{"formula": "TiCu2Cs2Se4", "sg": "P42/mcm", "xc": "PBEsol", "volume of the unit cell [Å³]": 475.4, "number of formula units Z": 2, "volume per atom [Å³]": 26.41}
{"formula": "Ta2VMo3", "sg": "P4/mmm", "xc": "LAK", "volume of the unit cell [Å³]": 99.70, "number of formula units Z": 1}
{"formula": "strontium hafnium oxide", "sg": "P4/mbm", "xc": "PBE", "volume of the unit cell (Z = 2) [Å³]": 139.3}
{"formula": "PdV2O6", "sg": "C2/c", "xc": "r²SCAN", "volume of the unit cell [Å³]": 501.1, "number of formula units Z": 4}